Q: What does DFT-PBEsol give for InAl₄Sb₅ in No. 82?
A: The unit-cell volume is 602.8 Å³ and the number of formula units Z is 2.

Task: estimate the DFT (r2SCAN) result for TiNiGe in No. 189.
Answer: unit-cell volume (Z = 3) 123.3 Å³ and volume per atom 13.70 Å³

Task: estimate the r²SCAN+rVV10 result for Rb3ZrS3 in C2/m.
Answer: unit-cell volume 929.0 Å³ and number of formula units Z 4

Task: estimate the PET-OMat-S (machine-learned potential) result for high quartz (silica).
Answer: unit-cell volume 126.2 Å³, number of atoms in the cell 9 and volume per atom 14.02 Å³

Q: What does hybrid DFT (HSE06) give for rhodium aluminide in No. 67?
A: The unit-cell volume (16 atoms) is 219.3 Å³.

Q: What does vdW-DF2 give for Zr₃TiS₈ in No. 166?
A: The unit-cell volume (hexagonal axes) is 874.0 Å³ and the number of formula units Z is 3.

Q: What does SevenNet-0 (machine-learned potential) give for HfNiCuAl in No. 164?
A: The unit-cell volume is 118.7 Å³, the number of formula units Z is 2 and the volume per atom is 14.84 Å³.

Task: estimate the DFT-PBE result for EuGdO₂Cl in No. 12.
Answer: unit-cell volume (20 atoms) 383.2 Å³